Simulation summary

Q: What does PET-OMat-S (machine-learned potential) give for PbSi5Ge6 (P3m1, #156)?
A: The GH is 36.50 GPa, the E_Hill is 91.56 GPa, the elastic tensor component C11 is 113.7 GPa, the elastic tensor component C12 is 36.21 GPa, the elastic tensor component C13 is 34.40 GPa and the elastic tensor component C33 is 121.3 GPa.

Task: estimate the GFN1-xTB (tight binding) result for InAl2P2As (P3m1, #156).
Answer: GH 23.95 GPa, E_Hill 64.04 GPa, elastic tensor component C11 100.6 GPa, elastic tensor component C12 50.45 GPa, elastic tensor component C13 39.29 GPa and elastic tensor component C33 130.9 GPa

Task: estimate the PET-OMAD-S (machine-learned potential) result for Ti4V2CN5 (P3m1, #156).
Answer: GH 149.9 GPa, E_Hill 379.5 GPa, elastic tensor component C11 518.6 GPa, elastic tensor component C12 166.4 GPa, elastic tensor component C13 124.2 GPa and elastic tensor component C33 565.4 GPa

Q: What does PET-OMAD-S (machine-learned potential) give for KNa2BiO4 (I-42m, #121)?
A: The GH is 13.38 GPa, the E_Hill is 35.55 GPa, the elastic tensor component C11 is 84.60 GPa, the elastic tensor component C12 is 23.99 GPa, the elastic tensor component C13 is 24.50 GPa and the elastic tensor component C33 is 32.16 GPa.